Calculated properties

formula & symmetry & theory & result \\
\hline
Ti5Pd & P4/mmm & PBEsol & unit cell volume 96.98 Å³; number of formula units Z 1 \\
Pt₂NiPdSi₄ & Pm, no. 6 & PBEsol & conventional cell volume (16 atoms) 225.3 Å³ \\
Sc₂RhAgBi₂ & P-4m2, no. 115 & r²SCAN+rVV10 & cell volume V 136.8 Å³; number of atoms in the cell 6 \\
HfTi₂Zn₃ & P4/mmm, no. 123 & PBEsol & unit cell volume 94.07 Å³; number of formula units Z 1 \\
Hf6N & P-31m & r²SCAN & cell volume (Z = 1) 137.1 Å³; volume per atom 19.58 Å³ \\
MnPt6Ga & P4/mmm & r²SCAN & volume of the conventional unit cell (8 atoms) 119.6 Å³ \\
YAgSe₂ & P-3m1, no. 164 & PET-OMat-S+D3(BJ) (machine-learned potential) & unit-cell volume 92.83 Å³; number of formula units Z 1 \\
LaMgCu₂ & P6₃/mmc, no. 194 & r²SCAN & unit cell volume 166.9 Å³; number of formula units Z 2 \\
PtTe & P6₃/mmc, no. 194 & PBEsol & volume of the conventional unit cell 85.60 Å³; number of atoms in the cell 4 \\
cinnabar HgTe & P3121 & PET-MAD-S 1.6 (machine-learned potential) & volume of the unit cell 199.8 Å³; number of atoms in the cell 6; volume per atom 33.30 Å³ \\
KSrPS₄ & Pnma, no. 62 & r²SCAN+rVV10 & conventional cell volume 723.2 Å³; number of atoms in the cell 28 \\
SnSi₅C₆ & P3m1, no. 156 & PET-MAD-S 1.6 (machine-learned potential) & unit cell volume (12 atoms) 135.5 Å³; volume per atom 11.29 Å³ \\
TiNiB & Cmcm, no. 63 & r²SCAN & volume of the conventional unit cell 124.7 Å³; number of atoms in the cell 12; volume per atom 10.39 Å³ \\
Sc₂Ir₅ZnSi₂ & P4/mbm, no. 127 & r²SCAN & cell volume (Z = 2) 300.4 Å³ \\
CuAu5In2 & Pmm2 & PBEsol & unit cell volume (Z = 1) 138.3 Å³; volume per atom 17.29 Å³ \\
stannite Ag₂CdSnSe₄ & - & PBEsol & volume of the unit cell 435.9 Å³; number of formula units Z 2 \\
IrAlCu₂ & P4mm, no. 99 & PET-OMat-S (machine-learned potential) & volume of the conventional unit cell (Z = 1) 51.91 Å³ \\
ZrRh₂Ga & Immm, no. 71 & SG4 & cell volume 122.1 Å³; number of atoms in the cell 8 \\
ScBr2I & C2/m & vdW-DF2 & unit cell volume (16 atoms) 576.0 Å³ \\
Be2Cd2HgSe5 & R3m & PBEsol & unit-cell volume (hexagonal axes) 705.8 Å³; number of atoms in the cell 30; volume per atom 23.53 Å³ \\
ZrNb₂C₃ & P-3m1, no. 164 & PET-MAD-S 1.6 (machine-learned potential) & unit cell volume 70.79 Å³; number of atoms in the cell 6; volume per atom 11.80 Å³ \\
fluorite-type nickel disilicide & - & rVV10 & volume of the conventional unit cell (12 atoms) 164.6 Å³ \\
yttrium oxyiodide & R-3m, no. 166 & HSE06+D3 & unit cell volume (hexagonal axes) 425.3 Å³; number of atoms in the cell 18 \\
ScBr3 & R-3 & r²SCAN+rVV10 & unit cell volume (hexagonal axes) 718.1 Å³; number of formula units Z 6; volume per atom 29.92 Å³ \\
KIn5S8 & C2/m & r²SCAN & conventional cell volume 670.9 Å³; number of atoms in the cell 28 \\
LuCrF₆ & Imma, no. 74 & r²SCAN+U & unit cell volume 640.3 Å³; number of atoms in the cell 32 \\
Mg₅Zn₁₂Al₂ & C2/m, no. 12 & r²SCAN & cell volume (38 atoms) 635.7 Å³; volume per atom 16.73 Å³ \\
Mg₂HfAsO₆ & R3, no. 146 & PBEsol & volume of the unit cell (hexagonal axes, 30 atoms) 325.7 Å³ \\
SrMgO₂ & P4/nmm, no. 129 & HSE06 & unit cell volume (Z = 2) 109.5 Å³; volume per atom 13.68 Å³ \\
HfH3(BH4) & Pccm & PBE & unit cell volume (18 atoms) 140.4 Å³ \\
Gd2Ru3Al & P63/mmc & r²SCAN & conventional cell volume 218.5 Å³; number of formula units Z 2 \\
Y₃GaO & Cmcm, no. 63 & r²SCAN & unit cell volume (20 atoms) 421.4 Å³ \\